Computed values

* Au3PS4 [Pmn21]: DFT-PBEsol (remark: doubtful: it relaxed to a cell whose proportions differ from the given one's by over 8%) cell volume V 355.0 Å³, number of formula units Z 2, volume per atom 22.19 Å³
* GeSBrCl [Pna21]: DFT-r2SCAN cell volume V (Z = 4) 502.7 Å³
* ScGaH [Cmcm]: DFT-r2SCAN cell volume V (Z = 4) 159.6 Å³, volume per atom 13.30 Å³
* Mo5Pt4Mn [P4/mmm]: DFT-HSE06 cell volume V (Z = 1) 145.2 Å³
* WGeO4 [Pnna]: DFT-r2SCAN cell volume V 315.7 Å³, number of formula units Z 4
* HfTi2Rh3Ni2B [Amm2]: MACE-MPA-0 (machine-learned potential) cell volume V 242.1 Å³, number of atoms in the cell 18
* AuCuSb [F-43m]: DFT-PBEsol cell volume V 241.5 Å³, number of formula units Z 4
* Pb2Ti3O8 [C2/m]: DFT-HSE06 cell volume V (26 atoms) 368.9 Å³, volume per atom 14.19 Å³
* Rh2Sb [Fm-3m]: r²SCAN+rVV10 cell volume V (12 atoms) 213.8 Å³
* ordered W0.75Mo0.25C [Cmm2]: PET-MAD-S 1.6 (machine-learned potential) cell volume V 167.9 Å³, number of atoms in the cell 16
* Na4Cu2MnTiO8 [P-1]: r²SCAN+U cell volume V 166.6 Å³, number of atoms in the cell 16
* PbCd2S3 [Cmmm]: AM05 cell volume V (12 atoms) 295.5 Å³